First-principles data

With r²SCAN, we obtain for As1 Pt3 Sr1 (space group #99) a bulk elastic modulus of 131 GPa.
Calculations on Al8 Ni3 Rh3 Ru2 (space group #123) with r²SCAN yield a bulk elastic modulus of 202 GPa.
With r²SCAN, we obtain for SrCu2Al3 (space group P6/mmm) a bulk elastic modulus of 83 GPa.
With MACE-MPA-0 (machine-learned potential), we obtain for B1 Cu1 Hg1 Te4 Zn1 (space group #82) a bulk elastic modulus of 46 GPa.
Calculations on B6 V1 W4 (space group #65) with PET-MAD-S 1.6 (machine-learned potential) yield a bulk elastic modulus of 264 GPa.
Calculations on Ni1 Rh1 Sr1 (space group #74) with r²SCAN yield a bulk elastic modulus of 98 GPa.
Calculations on V3NbCo2 (space group P4/mmm) with r²SCAN (remark: doubtful) yield a bulk elastic modulus of 184 GPa.
Calculations on La1 Mo2 O8 Sr1 (space group #82) with r2SCAN+U yield a bulk elastic modulus of 94 GPa.
With r²SCAN, we obtain for tin tetrafluoride (SnF4) (space group #88) a bulk elastic modulus of 69 GPa.
With r²SCAN, we obtain for Al2 O9 Sn1 Sr3 (space group #164) a bulk elastic modulus of 164 GPa.
Calculations on Au1 La5 Te4 (space group #87) with r2SCAN+rVV10 yield a bulk elastic modulus of 60 GPa.
With LDA, we obtain for C1 Ga2 La1 Os2 (space group #123) a bulk elastic modulus of 195 GPa.
With r2SCAN+rVV10, we obtain for As1 Cd1 P1 Sn1 (space group #160) a bulk elastic modulus of 58 GPa.
Calculations on Ag1 Co2 Sc3 (space group #123) with r²SCAN yield a bulk elastic modulus of 93 GPa.
With PET-OMAD-S (machine-learned potential), we obtain for As2 Cd1 K4 (space group #166) a bulk elastic modulus of 15 GPa.
With GGA-PBEsol, we obtain for Al1 Mn5 (space group #123) a bulk elastic modulus of 220 GPa.